Simulation summary

monoclinic Zn₂SeS (space group #3) | PBEsol | unit-cell volume: 224.3 Å³ | number of atoms in the cell: 12
stannite Cu2CdSiTe4 (space group I-42m) | MS1 | unit cell volume (Z = 2): 441.6 Å³
CsCl-type CaTl (space group Pm-3m) | PET-MAD-S 1.6 (machine-learned potential) | cell volume V (2 atoms): 57.15 Å³
monoclinic Zr₂PtNi (space group #11) | PET-OMat-S (machine-learned potential) | unit cell volume: 144.9 Å³ | number of formula units Z: 2
La3Pd4Zn4 (space group Immm) | PBEsol | cell volume V (Z = 2): 435.6 Å³
cubic NaBiSe₂ (space group #227) | r²SCAN+rVV10 | cell volume (64 atoms): 1681 Å³
PtTe (space group P63/mmc) | PBEsol | volume of the conventional unit cell: 85.20 Å³ | number of formula units Z: 2
monoclinic ScNbP₂I₂ (space group #6) | vdW-DF-C09 | cell volume: 161.4 Å³ | number of atoms in the cell: 6 | volume per atom: 26.90 Å³
orthorhombic Y₂PdCuAl₄ (space group #38) | PBEsol | unit cell volume: 289.8 Å³ | number of atoms in the cell: 16
trigonal Sn₇Ge₃Pb₂ (space group #156) | PBE | conventional cell volume: 411.9 Å³ | number of formula units Z: 1
monoclinic SrNb₂N₄ (space group #11) | HSE06 | unit cell volume: 199.1 Å³ | number of atoms in the cell: 14 | volume per atom: 14.22 Å³
tetragonal niobium phosphide (space group #109) | LDA | unit cell volume (Z = 4): 123.0 Å³
orthorhombic GaAl₂As₃ (space group #44) | PET-OMAD-S (machine-learned potential) | cell volume V: 274.3 Å³ | number of atoms in the cell: 12 | volume per atom: 22.86 Å³
cubic NbRu₂Al (space group #225) | PET-MAD-S 1.6 (machine-learned potential) | cell volume (16 atoms): 233.5 Å³
orthorhombic HfV₃SiC₂ (space group #63) | r2SCAN | unit cell volume (Z = 4): 336.2 Å³
tetragonal VW₈ (space group #139) | PET-OMat-S (machine-learned potential) | cell volume V: 285.5 Å³ | number of atoms in the cell: 18